First-principles data

Formula & Space group & System & Functional & Remark & Result & experimental value \\
\hline
Ir$_{4}$PtTi & F-43m & - & DFT-PBEsol & - & min. optical phonon freq. at Γ (imag. as negative) -107.4 1/cm & - \\
Ti4Cr & I4/m & - & SevenNet-l3i5 (machine-learned potential) & - & min. optical phonon freq. at Γ (imag. as negative) 77.43 1/cm & - \\
AsO$_{3}$Sc & R3m & keeping the YAsO$_{3}$ lattice & DFT (LDA) & - & min. optical phonon freq. at Γ (imag. as negative) 162.7 1/cm; mean clamped-ion dielectric constant 3.969; static refractive index n(0) averaged over directions 1.992; signed birefringence (n$_{ε}$ − n$_{ω}$) -0.186 & - \\
alpha-O$_{4}$Sr$_{2}$V & - & +2.4% biaxial strain parallel to (100), zero out-of-plane strain & DFT-PBEsol & - & min. optical phonon freq. at Γ (imag. as negative) 110.0 1/cm & - \\
Al$_{4}$As$_{3}$N & Amm2 & - & GFN1-xTB (tight binding) & doubtful: it relaxed to a cell whose proportions differ from the given one's by over 8% & min. optical phonon freq. at Γ (imag. as negative) 12.44 1/cm & - \\
F$_{6}$InNaRb$_{2}$ & I4/m & biaxially strained by +1.2% in the (110) plane & DFT-r2SCAN & doubtful & min. optical phonon freq. at Γ (imag. as negative) 37.93 1/cm; mean clamped-ion dielectric constant 2.078; static refractive index n(0) averaged over directions 1.441 & - \\
tetragonal scheelite BiVO4 & I41/a & -1% uniaxial strain along [001] & DFT-PBEsol & - & min. optical phonon freq. at Γ (imag. as negative) 72.08 1/cm; mean clamped-ion dielectric constant 7.248; static refractive index n(0) averaged over directions 2.692; signed birefringence (n$_{ε}$ − n$_{ω}$) -0.221 & unstrained BiVO4 (phase not stated): refractive index 2.45 (at 670 nm, mean index) \\
AuNi$_{2}$Sr$_{2}$ & Immm & - & DFT-PBEsol & - & min. optical phonon freq. at Γ (imag. as negative) 82.99 1/cm; electron-phonon coupling strength λ 0.210; electron MFP at room temperature 11.39 nm & - \\
Pb2SnGeP4 & I-4 & on the lattice of Cd2SnGeP4 & DFT-PBEsol & - & min. optical phonon freq. at Γ (imag. as negative) -92.44 1/cm & - \\
MoSi2-type Ti2Pd & I4/mmm & +0.75% biaxial strain in the (110) plane & DFT-r2SCAN & - & min. optical phonon freq. at Γ (imag. as negative) 145.9 1/cm & - \\
Ta$_{3}$VW$_{2}$ & P4/mmm & - & SevenNet-l3i5 (machine-learned potential) & - & min. optical phonon freq. at Γ (imag. as negative) 63.62 1/cm & - \\
PtS$_{3}$Se$_{3}$Zr$_{2}$ & P3m1 & - & r2SCAN+D3(BJ) & - & min. optical phonon freq. at Γ (imag. as negative) 23.35 1/cm & - \\
B$_{3}$InNP$_{3}$ & Pm & - & GFN1-xTB (tight binding) & - & min. optical phonon freq. at Γ (imag. as negative) 58.06 1/cm & - \\
cubic ordered Rb0.5K0.5Cl & No. 225 & - & DFT-PBEsol & - & min. optical phonon freq. at Γ (imag. as negative) 94.58 1/cm; mean clamped-ion dielectric constant 2.716; static refractive index n(0) averaged over directions 1.648; signed birefringence (n$_{ε}$ − n$_{ω}$) 0.000 & - \\
Cu2GeCl6 & R-3 & - & PET-OMat-S+D3(BJ) (machine-learned potential) & - & min. optical phonon freq. at Γ (imag. as negative) 57.71 1/cm & - \\
Sr3Ga2SnPb & Imm2 & on the lattice of Sr3Ga2SnGe & DFT-PBEsol & - & min. optical phonon freq. at Γ (imag. as negative) 42.15 1/cm & - \\